| crystal | symmetry | functional | result |
|---|---|---|---|
| LiTaO2 | P63/mmc | PBEsol | unit cell volume (8 atoms) 75.21 Å³ |
| PbCdSe2O6 | #6 | MACE-MPA-0 (machine-learned potential) | volume of the conventional unit cell 156.2 Å³; number of formula units Z 1; volume per atom 15.62 Å³ |
| MoWGe2Si2 | Amm2 | PBEsol | volume of the conventional unit cell 507.0 Å³; number of atoms in the cell 36 |
| zircon-type YCrO4 | - | revTPSS | conventional cell volume 319.4 Å³; number of formula units Z 4 |
| NiPtBi3 | P21/m | r²SCAN+rVV10 | volume of the unit cell (10 atoms) 229.9 Å³ |
| Ba3GeN | Pm-3m | vdW-DF2 | unit cell volume (Z = 1) 175.4 Å³ |
| NaAuSe | #67 | PBE | unit cell volume 400.9 Å³; number of atoms in the cell 12 |
| NiRh14Al | #123 | r2SCAN | volume of the unit cell (16 atoms) 217.0 Å³ |
| Zr2V3Al | #166 | SevenNet-0 (machine-learned potential) | unit cell volume (hexagonal axes) 308.6 Å³; number of atoms in the cell 18; volume per atom 17.15 Å³ |
| MoSi2-type Cr2Al | - | HSE06 | cell volume V (6 atoms) 73.20 Å³ |
| W4Os8Ga3Sn | #139 | PBEsol | unit cell volume 468.7 Å³; number of formula units Z 2; volume per atom 14.65 Å³ |
| RbSrPuBr6 | #163 | r²SCAN+rVV10 | cell volume (18 atoms) 715.1 Å³; volume per atom 39.73 Å³ |
| HfNi2P2 | I4/mmm | r2SCAN | volume of the conventional unit cell 127.0 Å³; number of formula units Z 2 |
| AlB2 | #191 | rSCAN | cell volume V 25.12 Å³; number of atoms in the cell 3; volume per atom 8.374 Å³ |
| TiPtSn | P63/mmc | MS-B86bl | volume of the unit cell (6 atoms) 104.5 Å³ |
| Tb6Pt4Sn3 | I4/mcm | r2SCAN | unit cell volume (52 atoms) 1258 Å³ |
| Sr16Zn7SnP16 | P1 | HSEsol | unit cell volume 1016 Å³; number of atoms in the cell 40; volume per atom 25.40 Å³ |
| Ta4Ru5 | #139 | PBEsol | unit cell volume (18 atoms) 274.5 Å³; volume per atom 15.25 Å³ |
| Rb2CuVO4 | #31 | HSE06 | volume of the unit cell 379.5 Å³; number of atoms in the cell 16 |
| CoV2O6 | #136 | r2SCAN | volume of the unit cell (18 atoms) 167.0 Å³ |
| V4MoGe3 | I4/mcm | PBEsol | cell volume V 441.0 Å³; number of atoms in the cell 32 |
| Sr2MnAmO6 | #225 | r²SCAN+U | unit cell volume (Z = 4) 534.4 Å³ |
| Ir3Ga | #139 | r2SCAN | unit cell volume 113.2 Å³; number of atoms in the cell 8 |
| W | Pm-3n | EAM (force field) | volume of the conventional unit cell 122.0 Å³; number of atoms in the cell 8 |